Calculated properties

Task: estimate the DFT-PBEsol result for a neutral Ni vacancy (site 1 of 2) in D022 MoNi3 (space group I4/mmm) (36-atom cell, Mo-rich).
Answer: defect formation energy 1.71 eV